Task: estimate the HSE result for Pb5S3Se2 (R-3m) (-4.5% uniaxial strain along [0001]).
Answer: V/N 27 A^3/atom

Task: estimate the r²SCAN result for MgAu4Ga (Cmmm).
Answer: heat of formation -0.3 eV per atom

Q: What does PBE0 give for the yttrium-vacancy pair (Y_Al–Vac_O) in α-Al2O3?
A: The double donor level (+2/+1) above Ev is 3.73 eV, the donor level (+1/0) above Ev is 4.68 eV, the acceptor level (0/−1) above Ev is 7.31 eV and the double acceptor level (−1/−2) above Ev is 8.23 eV.

Q: What does r²SCAN give for ThCu2K2S4 (C2/m, monoclinic) (at 300 kelvin)?
A: The v_median of heat carriers along the axis of smallest κ is 1.6 km/s and the median heat-carrier lifetime in the least thermally conductive direction is 13 ps.

Task: estimate the r²SCAN+rVV10 result for InCuSc2O5 (P3m1, trigonal).
Answer: unit cell dimension a 3.253 Å, lattice parameter c 11.94 Å, density ρ 5.287 g/cm³ and mean NN distance 2.089 Å

Task: estimate the r²SCAN result for Ga2ZnSe2S2 (C2, monoclinic).
Answer: stiffness coefficient c46 0.1 GPa

Task: estimate the HSE result for PuPaK2Se4 (P2/m, monoclinic).
Answer: calculated energy gap for one spin direction 2.94 eV

Q: What does r²SCAN+rVV10 give for Al2Mg3C2S2 (P-3m1, trigonal)?
A: The V/N is 14 A^3/atom.

Task: estimate the r²SCAN+rVV10 result for Ba6HgTe3I2 (C2/m).
Answer: magnetic moment 0.0 μB per atom

Task: estimate the r²SCAN result for Ni3Si (P6_3/mmc, hexagonal).
Answer: ρ × λ (worst axis) 18.4 ×10⁻¹⁶ Ω m²

Task: estimate the HSE result for AlAgSe2 (Pna2_1, orthorhombic) (temperature: 300).
Answer: largest eigenvalue of the κl tensor at room temperature (HSE06 + BTE) 1.11 W/m·K, average isotopically pure lattice thermal conductivity at room temperature (BTE, HSE06) 1.00 W/m·K, relative weight of the four-phonon channel in the scattering of phonons that carry heat, from HSE06-based Boltzmann transport at room temperature 23.1 %, phonon mean free path at 50% cumulative lattice thermal conductivity at room temperature (BTE, HSE06) 50.7 nm, a-axis lattice thermal conductivity at room temperature (BTE, HSE06) 0.83 W/m·K and HSE06-BTE κl ∥ b at room temperature 1.04 W/m·K

Q: What does r²SCAN+rVV10 shifted to the HSE06 gap give for C13H12F2N2O4 (Pc, monoclinic)?
A: The principal refractive index at 589 nm (22° from a) is 1.51, the real part of the refractive index for E ∥ b at 589 nm is 1.90 and the refractive index (589 nm, 24° from c) is 1.91.

Q: What does r²SCAN give for AgAu14Bi (P4/mmm)?
A: The V/N is 18 A^3/atom.

Task: estimate the r²SCAN result for Sr2PO3N (Pnma, orthorhombic).
Answer: shear modulus of elasticity 41.7 GPa, Young's modulus E 108 GPa, Poisson's ratio 0.30, density ρ 4.56 g/cm³, bulk modulus under hydrostatic loading 88.1 GPa and elastic anisotropy index Aᵁ 1.4

Task: estimate the r²SCAN+U result for CrP4O11 (P-1, triclinic).
Answer: hull distance 67 meV/atom and density ρ 2.78 g/cm³

Q: What does r²SCAN+rVV10 give for SrPd3Bi3 (P63/m)?
A: The heat of formation is -0.5 eV per atom.